Simulation summary

Rb$_3$PdH$_5$ [No. 127] was studied in DFT-PBE, where its heat of formation equals -0.25 eV per atom.